K2Cr2O7 (C2/c) / r²SCAN / elastic constant (C44) 6.8 GPa / elastic constant (C55) 12.6 GPa / elastic constant (C66) 8.5 GPa / elastic constant (C15) -3.4 GPa / elastic constant (C25) -4.8 GPa / elastic constant (C35) 5.1 GPa
Sc6CrRu5 (#65) / r²SCAN / elastic constant (C11) 209 GPa / elastic constant (C12) 112 GPa / elastic constant (C13) 83.6 GPa / elastic constant (C22) 211 GPa / elastic constant (C23) 84.4 GPa / elastic constant (C33) 235 GPa